DFT results

r2SCAN run on orthorhombic LaSi3N5 [P212121, orthorhombic] finished: wavenumber of the most intense Raman band = 107 cm⁻¹, strongest Raman peak area as % of total spectral area = 15, Raman scattering efficiency S of the strongest mode = 48 ×10⁻⁹ per cm per sr, total Raman scattering efficiency = 330 ×10⁻⁹ per cm per sr, average electronic permittivity εel = 4.98
r2SCAN run on 6H-zinc monoselenide finished: wavenumber of the most intense Raman band = 203 cm⁻¹, strongest Raman peak area as % of total spectral area = 30, average electronic permittivity εel = 6.37; vs expt.: ZnSe (phase not stated): electronic permittivity = 5.9 (optical dielectric constant)